DFT results

We ran HSE06 on Cu2GaBS4 (space group #5) and found that its unit-cell volume is 264.2 Å³ and its number of atoms in the cell is 16.
We ran r²SCAN+U on Sc2V5O8 (space group C222) and found that its cell volume V is 319.8 Å³ and its number of atoms in the cell is 30.
We ran vdW-DF3-opt2 on MgAl2Te4 (space group #166) and found that its volume of the conventional unit cell (hexagonal axes, Z = 3) is 650.6 Å³.
When GaSb is calculated with optB86b-vdW, the unit cell volume (Z = 4) is 234.3 Å³.